crystal & space group & functional & net moment m per formula unit [Bohr magnetons] \\
\hline
monoclinic Fe10Pt17Al3 & C2 & r2SCAN & 35.74 \\